We ran PET-MAD, harmonic (on a structure that the potential relaxed and DFT didn't) on Ag2PS3 [P-1] and found that its ratio of the lowest phonon gap's upper edge to its lower (1 if there is no gap) by a learned potential is 1.05, its zero-point energy by a learned potential is 38.1 meV per atom, its vibrational entropy at 298 K by a learned potential is 4.27 k_B per atom and its harmonic heat capacity at 298 K by a learned potential is 2.68 k_B per atom. When OsPdAs4 [Fdd2, no. 43] is calculated with PET-MAD, harmonic (on a structure that the potential relaxed and DFT didn't), the ratio of the lowest phonon gap's upper edge to its lower (1 if there is no gap) by a learned potential is 1.05, the zero-point energy by a learned potential is 34.7 meV per atom, the vibrational entropy at 298 K by a learned potential is 180.6 J/(mol K) and the harmonic heat capacity at 298 K by a learned potential is 139.2 J/(mol K).